Within r2SCAN+SOC, Te substituting for Se in Rh2AgSe4 (space group I41/amd) (1 in 16) is found to have a density of states within about 0.4 eV of the Fermi level of 0.460 states/eV per atom.
Sc3HfZr2Ru6 (space group Immm) was studied in LDA, where its density of states within about 0.4 eV of the Fermi level equals 0.545 states/eV per atom.
Within HSE12, the neutral V_Ir defect in CaIr4Si2 (space group No. 136) (calculated in a cell of 28 atoms) is found to have a density of states within about 0.4 eV of the Fermi level of 0.319 states/eV per atom.
Within HSE06, Y2MnNi4P3 (space group P-4m2) is found to have a density of states within about 0.4 eV of the Fermi level of 0.357 states/eV per atom, a spin polarisation near the Fermi level of 0.67 % and a largest spin moment on one atom of 4.014 μB.
Pb2Ge3Si3 (space group Amm2) was studied in SCAN, where its density of states within about 0.4 eV of the Fermi level equals 0.070 states/eV per atom.
Within HSE12s, the Ge_Al defect in Al2HfPd4Ti (space group No. 187) (1-in-8 replacement) is found to have a density of states within about 0.4 eV of the Fermi level of 0.435 states/eV per atom.
The neutral C_i defect in CoMo6Pt (space group No. 123) (calculated in a cell of 32 atoms) was studied in PBEsol, where its density of states within about 0.4 eV of the Fermi level equals 0.940 states/eV per atom.
Within BEEF-vdW, a neutral Si vacancy (next to 4 Ge) in Sn2Si4CGe5 (space group R3) (24-atom cell) is found to have a density of states within about 0.4 eV of the Fermi level of 0.252 states/eV per atom.
Within LDA, Al5Mo (space group No. 167) is found to have a density of states within about 0.4 eV of the Fermi level of 0.271 states/eV per atom.
ordered Ta2.5Nb1.5Si3 (space group No. 38) was studied in mBEEF, where its density of states within about 0.4 eV of the Fermi level equals 0.514 states/eV per atom.
Nb substituting for Hf in Hf4Co7Ge6 (space group Im-3m) (1 in 8) was studied in PBEsol, where its density of states within about 0.4 eV of the Fermi level equals 0.564 states/eV per atom, its spin polarisation near the Fermi level equals 4.15 %, its net spin moment of the cell equals 1.145 μB and its largest spin moment on one atom equals 0.171 μB.
Within r2SCAN, Cu2Gd (space group No. 74) is found to have a density of states within about 0.4 eV of the Fermi level of 0.635 states/eV per atom, a spin polarisation near the Fermi level of 10.85 % and a largest spin moment on one atom of 7.199 μB.
Within r2SCAN-L, Mg3La4Ag (space group P4/mmm) is found to have a density of states within about 0.4 eV of the Fermi level of 1.028 states/eV per atom.
C6Si4TaTi (space group No. 156) was studied in r2SCAN+SOC (remark: doubtful: the average over energy may be far from the value at the Fermi level itself, and can even change the other way), where its density of states within about 0.4 eV of the Fermi level equals 0.163 states/eV per atom.
Within LDA, Hf3ScTi4As4 (space group I4mm) (on the lattice of Hf3ScTi4P4) is found to have a density of states within about 0.4 eV of the Fermi level of 0.536 states/eV per atom.
Within PBEsol, HfTi3C2N2 (space group R-3m) is found to have a density of states within about 0.4 eV of the Fermi level of 0.321 states/eV per atom.
Within PBEsol, the Pt_Mn defect in CuMn2Se4 (space group No. 141) (1-in-8 replacement) is found to have a density of states within about 0.4 eV of the Fermi level of 0.597 states/eV per atom, a spin polarisation near the Fermi level of -36.47 %, a net spin moment of the cell of 17.33 μB and a largest spin moment on one atom of 2.564 μB.
Within r2SCAN+rVV10, SnSiCo6Ge4 (space group P6/mmm) (remark: doubtful) is found to have a density of states within about 0.4 eV of the Fermi level of 0.433 states/eV per atom.
Within PBEsol, the K_Sr defect (site 3 of 3) in CaFe4O12Sr3 (space group No. 38) (1-in-6 replacement) is found to have a density of states within about 0.4 eV of the Fermi level of 0.257 states/eV per atom, a spin polarisation near the Fermi level of -26.84 % and a largest spin moment on one atom of 2.501 μB.
Within HSE06, O substituting for C in V4Au2CN (space group P-3m1) (1 in 4) is found to have a density of states within about 0.4 eV of the Fermi level of 0.461 states/eV per atom.
Ca2FeO6W (space group No. 146) was studied in HSE06, where its density of states within about 0.4 eV of the Fermi level equals 0.000 states/eV per atom and its largest spin moment on one atom equals 3.592 μB.
Ge7Si2Sn3 (space group No. 8) was studied in MS0 (remark: doubtful: the average over energy may be far from the value at the Fermi level itself, and can even change the other way), where its density of states within about 0.4 eV of the Fermi level equals 0.027 states/eV per atom.
Within r2SCAN, NbNiSi (space group No. 62) is found to have a density of states within about 0.4 eV of the Fermi level of 0.587 states/eV per atom.
Within PBEsol, V5Rh6Ni (space group Immm) (-1% uniaxial strain along [100]) is found to have a density of states within about 0.4 eV of the Fermi level of 0.990 states/eV per atom, an energy relative to the unstrained cell of 0.748 meV/atom and a uniaxial stress, positive in tension of -1.831 GPa.
CrFeIrPt (space group Pmm2) (2 + 2 superlattice) was studied in BEEF-vdW (remark: not the ground state), where its density of states within about 0.4 eV of the Fermi level equals 1.279 states/eV per atom, its spin polarisation near the Fermi level equals 4.91 % and its largest spin moment on one atom equals 3.085 μB.
Mo2Te6Ti (space group No. 148) was studied in PBEsol+SOC, where its density of states within about 0.4 eV of the Fermi level equals 0.590 states/eV per atom.
Al4HgIn3Zn4 (space group No. 107) was studied in HSE06 (remark: doubtful), where its density of states within about 0.4 eV of the Fermi level equals 0.280 states/eV per atom.
Within N12, TiSn2 (space group Fddd) is found to have a density of states within about 0.4 eV of the Fermi level of 0.766 states/eV per atom.
Within LDA, MoV11 (space group No. 71) (uniaxial strain ε = -0.75% along [010]) is found to have a density of states within about 0.4 eV of the Fermi level of 1.530 states/eV per atom.
CoGa8La2 (space group No. 123) (uniaxial strain ε = -2% along [100]) was studied in r2SCAN, where its density of states within about 0.4 eV of the Fermi level equals 0.375 states/eV per atom, its energy relative to the unstrained cell equals 3.996 meV/atom and its uniaxial stress, positive in tension equals -3.037 GPa.
The neutral La_Pt defect (4-fold site) in IrLa2Pt3Si4 (space group No. 115) (calculated in a cell of 40 atoms) was studied in HSE06, where its density of states within about 0.4 eV of the Fermi level equals 0.326 states/eV per atom.
AsCu3SSe3 (space group No. 8) was studied in PBEsol, where its density of states within about 0.4 eV of the Fermi level equals 0.374 states/eV per atom.